MgHf2In3 (Cmmm) | DFT-r2SCAN | unit-cell volume: 255.8 Å³ | number of formula units Z: 2
sodium hexafluoroantimonate(V) (R-3) | DFT-r2SCAN | unit-cell volume (hexagonal axes): 364.6 Å³ | number of atoms in the cell: 24
rutile VO2 (P42/mnm) | MACE-MPA-0 (machine-learned potential) | unit-cell volume (6 atoms): 62.02 Å³
NaGe2N3 (Cmc21) | DFT-PBE | unit-cell volume (Z = 4): 303.7 Å³
Ni3O4 (Cmmm) | r2SCAN+U | unit-cell volume (14 atoms): 138.7 Å³
Cs$_2$Pt$_3$S$_4$ (Fmmm) | DFT-PBEsol | unit-cell volume: 950.6 Å³ | number of formula units Z: 4 | volume per atom: 26.41 Å³
YO$_2$ (Immm) | PET-MAD-S 1.6 (machine-learned potential) | unit-cell volume: 163.1 Å³ | number of atoms in the cell: 12
BaCaS2 (R-3m) | DFT (LDA) | unit-cell volume (hexagonal axes): 313.7 Å³ | number of formula units Z: 3
ZrGe$_2$O$_6$ (Cm) | DFT-r2SCAN | unit-cell volume: 196.4 Å³ | number of formula units Z: 2
Mn$_2$Co$_4$GaSi (R-3m) | MACE-MPA-0 (machine-learned potential) | unit-cell volume (hexagonal axes): 273.9 Å³ | number of atoms in the cell: 24 | volume per atom: 11.41 Å³
zinc(II) oxide (P3m1) | PET-MAD-S 1.6 (machine-learned potential) | unit-cell volume: 118.0 Å³ | number of formula units Z: 5 | volume per atom: 11.80 Å³
ordered Mg$_2$Ge$_{0.5}$Sn$_{0.5}$O$_4$ (P3m1) | MACE-MPA-0 (machine-learned potential) | unit-cell volume: 168.1 Å³ | number of atoms in the cell: 14
SrZrSO$_6$ (P312) | DFT-r2SCAN | unit-cell volume (9 atoms): 117.8 Å³ | volume per atom: 13.09 Å³
ZrScTi2Ni8Zn4 (I4/mmm) | DFT-PBEsol | unit-cell volume (32 atoms): 409.0 Å³ | volume per atom: 12.78 Å³
BaPdCuGa (R3m) | TM | unit-cell volume (hexagonal axes, 12 atoms): 272.8 Å³
Ti$_5$Pt$_4$Zn (P4/mmm) | DFT-r2SCAN | unit-cell volume: 153.9 Å³ | number of formula units Z: 1
AsP3Nb4O16 (P1) | SevenNet-0 (machine-learned potential) | unit-cell volume: 333.6 Å³ | number of formula units Z: 1
InAlN$_2$ (R3m) | PET-MAD-S 1.6 (machine-learned potential) | unit-cell volume (hexagonal axes): 154.7 Å³ | number of formula units Z: 3 | volume per atom: 12.89 Å³
TiMoRu3Ni3 (P4mm) | PET-OMat-S (machine-learned potential) | unit-cell volume (Z = 1): 104.8 Å³ | volume per atom: 13.10 Å³
Rb$_2$CsNbO$_4$ (Ama2) | DFT-r2SCAN | unit-cell volume: 816.0 Å³ | number of formula units Z: 4
titania (P6$_3$/mmc) | MACE-MPA-0 (machine-learned potential) | unit-cell volume (Z = 4): 298.6 Å³ | volume per atom: 24.89 Å³
BeTiGe$_3$O$_9$ (C2/m) | DFT-HSE06 | unit-cell volume (Z = 4): 527.5 Å³
Al$_3$Ti$_4$Ta$_2$NbO$_{20}$ (Pnc2) | DFT-r2SCAN | unit-cell volume: 610.2 Å³ | number of formula units Z: 2
W$_2$IrRu (I4/mmm) | DFT-r2SCAN | unit-cell volume (Z = 2): 118.4 Å³
Sn2SSe (R-3m) | DFT-PBEsol | unit-cell volume (hexagonal axes): 298.5 Å³ | number of formula units Z: 3
NaTl$_2$ScF$_6$ (Fm-3m) | r2SCAN+rVV10 | unit-cell volume: 616.4 Å³ | number of atoms in the cell: 40
SrSb$_3$ (C2/m) | r2SCAN+D3(BJ) | unit-cell volume: 532.6 Å³ | number of atoms in the cell: 16
ordered Zr$_{0.25}$Ti$_{0.75}$O$_2$ (Cmmm) | DFT-PBE | unit-cell volume (24 atoms): 270.5 Å³
silver ferricyanide (P-31m) | DFT-r2SCAN | unit-cell volume (16 atoms): 287.2 Å³ | volume per atom: 17.95 Å³
SrNiSnGe2 (strontium nickel tin germanide) (I4mm) | DFT-PBEsol | unit-cell volume: 204.3 Å³ | number of atoms in the cell: 10
Ni$_6$Mn$_5$Fe (C2/m) | DFT-PBEsol (remark: doubtful) | unit-cell volume (Z = 2): 256.9 Å³ | volume per atom: 10.70 Å³
La$_2$HfO$_5$ (Cmcm) | PET-MAD-S 1.6 (machine-learned potential) | unit-cell volume (32 atoms): 559.3 Å³